DFT results

LDA+U gives NaVBr6 (F-43m) a unit cell volume (Z = 4) of 917.2 Å³.

GGA-PBEsol gives V$_4$TiZr$_3$Ge$_4$ (I4mm) a volume of the conventional unit cell of 384.6 Å³ and a number of formula units Z of 2.

r²SCAN gives HfZr$_4$SiN$_2$ (P-6m2) a unit cell volume (Z = 1) of 133.3 Å³ and a volume per atom of 16.66 Å³.

SevenNet-0 (machine-learned potential) predicts that BiNaO$_2$ (P2$_1$/m) has a volume of the unit cell of 141.2 Å³ and a number of formula units Z of 2.

GGA-PBEsol gives Pb2ScNbO6 (P4/mmm) a cell volume of 132.7 Å³, a number of atoms in the cell of 10 and a volume per atom of 13.27 Å³.

GGA-PBEsol gives CoLaSi$_2$ (Cmcm) a unit cell volume (16 atoms) of 278.4 Å³.

HSE gives chalcopyrite GaAgSe$_2$ a unit cell volume (16 atoms) of 402.1 Å³ and a volume per atom of 25.13 Å³.

PET-OMat-S (machine-learned potential) predicts that MgHf (P-6m2) has a unit-cell volume (2 atoms) of 44.09 Å³.